Task: estimate the r2SCAN result for Ba5Re3O15Cl (space group P63cm).
Answer: vibrational free energy (50 K) 60 meV/atom, vibrational free energy (100 K) 56 meV/atom, vibrational free energy (200 K) 41 meV/atom, vibrational free energy (298 K) 18 meV/atom, vibrational free energy (600 K) -91 meV/atom and vibrational free energy (1000 K) -291 meV/atom

Q: What does r2SCAN give for rhombohedral Al₂S₃ (dialuminum trisulfide) (space group R3̄c)?
A: The vibrational free energy (50 K) is 52 meV/atom, the vibrational free energy (100 K) is 51 meV/atom, the vibrational free energy (200 K) is 42 meV/atom, the vibrational free energy (298 K) is 24 meV/atom, the vibrational free energy (600 K) is -70 meV/atom and the vibrational free energy (1000 K) is -252 meV/atom.

Task: estimate the r2SCAN result for NaVSe2 (space group R-3m).
Answer: vibrational free energy (50 K) 28 meV/atom, vibrational free energy (100 K) 24 meV/atom, vibrational free energy (200 K) 4 meV/atom, vibrational free energy (298 K) -27 meV/atom, vibrational free energy (600 K) -166 meV/atom and vibrational free energy (1000 K) -410 meV/atom

Task: estimate the r2SCAN result for rhombohedral Ba₂AlTaO₆ (barium aluminum tantalate) (space group R3̄m).
Answer: vibrational free energy (50 K) 62 meV/atom, vibrational free energy (100 K) 60 meV/atom, vibrational free energy (200 K) 49 meV/atom, vibrational free energy (298 K) 31 meV/atom, vibrational free energy (600 K) -63 meV/atom and vibrational free energy (1000 K) -243 meV/atom

Task: estimate the r2SCAN result for NbCoSn half-Heusler.
Answer: vibrational free energy (50 K) 36 meV/atom, vibrational free energy (100 K) 34 meV/atom, vibrational free energy (200 K) 19 meV/atom, vibrational free energy (298 K) -7 meV/atom, vibrational free energy (600 K) -127 meV/atom and vibrational free energy (1000 K) -345 meV/atom

Task: estimate the r2SCAN result for rhombohedral AgBS₂ (space group R3c).
Answer: vibrational free energy (50 K) 57 meV/atom, vibrational free energy (100 K) 52 meV/atom, vibrational free energy (200 K) 33 meV/atom, vibrational free energy (298 K) 6 meV/atom, vibrational free energy (600 K) -115 meV/atom and vibrational free energy (1000 K) -331 meV/atom

Task: estimate the r2SCAN+U result for calcite-type vanadium(III) borate.
Answer: vibrational free energy (50 K) 104 meV/atom, vibrational free energy (100 K) 103 meV/atom, vibrational free energy (200 K) 99 meV/atom, vibrational free energy (298 K) 90 meV/atom, vibrational free energy (600 K) 31 meV/atom and vibrational free energy (1000 K) -96 meV/atom

Task: estimate the r2SCAN+U result for cubic Ba₂TaWO₆ (space group Fm3̄m).
Answer: vibrational free energy (50 K) 56 meV/atom, vibrational free energy (100 K) 54 meV/atom, vibrational free energy (200 K) 42 meV/atom, vibrational free energy (298 K) 21 meV/atom, vibrational free energy (600 K) -80 meV/atom and vibrational free energy (1000 K) -271 meV/atom

Task: estimate the r2SCAN result for rhombohedral LaBiO₃ (space group R3̄).
Answer: vibrational free energy (50 K) 45 meV/atom, vibrational free energy (100 K) 41 meV/atom, vibrational free energy (200 K) 25 meV/atom, vibrational free energy (298 K) -1 meV/atom, vibrational free energy (600 K) -119 meV/atom and vibrational free energy (1000 K) -334 meV/atom

Q: What does r2SCAN+rVV10 give for triclinic AuIrF₆ (space group P1̄)?
A: The vibrational free energy (50 K) is 51 meV/atom, the vibrational free energy (100 K) is 47 meV/atom, the vibrational free energy (200 K) is 32 meV/atom, the vibrational free energy (298 K) is 8 meV/atom, the vibrational free energy (600 K) is -104 meV/atom and the vibrational free energy (1000 K) is -311 meV/atom.

Task: estimate the r2SCAN result for tetragonal Ca₃ZnON₂ (space group P4/mmm).
Answer: vibrational free energy (50 K) 54 meV/atom, vibrational free energy (100 K) 53 meV/atom, vibrational free energy (200 K) 43 meV/atom, vibrational free energy (298 K) 24 meV/atom, vibrational free energy (600 K) -72 meV/atom and vibrational free energy (1000 K) -257 meV/atom

Q: What does r2SCAN+U give for monoclinic CoMnSeO₆ (space group C2/c)?
A: The vibrational free energy (50 K) is 82 meV/atom, the vibrational free energy (100 K) is 81 meV/atom, the vibrational free energy (200 K) is 76 meV/atom, the vibrational free energy (298 K) is 65 meV/atom and the vibrational free energy (1000 K) is -144 meV/atom.

Q: What does r2SCAN give for grandidierite (MgAl₃SiO₆(BO₃))?
A: The vibrational free energy (50 K) is 101 meV/atom, the vibrational free energy (100 K) is 100 meV/atom, the vibrational free energy (200 K) is 96 meV/atom, the vibrational free energy (298 K) is 87 meV/atom, the vibrational free energy (600 K) is 30 meV/atom and the vibrational free energy (1000 K) is -97 meV/atom.

Task: estimate the r2SCAN result for tetragonal ordered Hg₀.₅Zn₀.₅S (space group P4̄m2).
Answer: vibrational free energy (50 K) 32 meV/atom, vibrational free energy (100 K) 26 meV/atom, vibrational free energy (200 K) 3 meV/atom, vibrational free energy (298 K) -30 meV/atom, vibrational free energy (600 K) -173 meV/atom and vibrational free energy (1000 K) -423 meV/atom

Q: What does r2SCAN give for tetragonal BeGaAlSe₄ (space group I4̄)?
A: The vibrational free energy (50 K) is 41 meV/atom, the vibrational free energy (100 K) is 38 meV/atom, the vibrational free energy (200 K) is 21 meV/atom, the vibrational free energy (298 K) is -5 meV/atom, the vibrational free energy (600 K) is -126 meV/atom and the vibrational free energy (1000 K) is -345 meV/atom.

Q: What does r2SCAN+rVV10 give for orthorhombic Li₂ZnI₄ (lithium tetraiodozincate) (space group Pnma)?
A: The vibrational free energy (50 K) is 20 meV/atom, the vibrational free energy (100 K) is 12 meV/atom, the vibrational free energy (200 K) is -17 meV/atom, the vibrational free energy (298 K) is -58 meV/atom, the vibrational free energy (600 K) is -228 meV/atom and the vibrational free energy (1000 K) is -512 meV/atom.